Simulation summary

Crystal & Symmetry & Theory & Remark & Average altermagnetic spin splitting (HSE06) [eV] \\
\hline
Mg2Ni4GeO8 & I4/mmm & a study of an altermagnet's splitting in HSE06 (with PBEsol's k-mesh correction) & from a coarse k-mesh & 0.053 \\
Mn2TlSbTe & Cmcm & a test of r²SCAN's magnetic order (no splitting calculated) & - & 0.000 \\
Li2FeO3 & Cmc2_1 & a study of an altermagnet's splitting in HSE06 (with r²SCAN+U's k-mesh correction) & from a coarse k-mesh & 0.035 \\
PbCu2F6 & C2 & a test of r²SCAN's magnetic order (no splitting calculated) & - & 0.000 \\
TlFeO3 & Pnma & a study of an altermagnet's splitting in HSE06 (with r²SCAN+U's k-mesh correction) & from a coarse k-mesh & 0.024 \\
RbBa2Cr2F11 & I4/mmm & a test of r²SCAN+U's magnetic order (no splitting calculated) & - & 0.000 \\
K4MgCr2F11 & C2/c & a study of an altermagnet's splitting in HSE06 (with r²SCAN's k-mesh correction) & from a coarse k-mesh & 0.098 \\
ScRe2O6 & P2_1/c & a test of r²SCAN's magnetic order (no splitting calculated) & - & 0.000 \\
Cs2Cu4ClF11 & C2 & a study of an altermagnet's splitting in HSE06 (with r²SCAN's k-mesh correction) & from a coarse k-mesh & 0.053 \\
LiV2O4 & Cm & a test of r²SCAN+U's magnetic order (no splitting calculated) & - & 0.000 \\
MnFeO3 & C2 & a study of an altermagnet's splitting in HSE06 (with r²SCAN+U's k-mesh correction) & from a coarse k-mesh & 0.062 \\
LiRh2O4 & Fd-3m & a test of r²SCAN's magnetic order (no splitting calculated) & - & 0.000 \\
CsCo2ClF5 & Ima2 & a test of r²SCAN's magnetic order (no splitting calculated) & - & 0.000 \\